Computed values

formula  space group  theory  high-frequency dielectric constant ε∞ in the independent-particle approximation  variation of the optical absorption onset with polarisation [eV]
rhombohedral GeSe  R3m  r²SCAN+rVV10 with independent particles and r²SCAN+rVV10's gap  25.78  0.10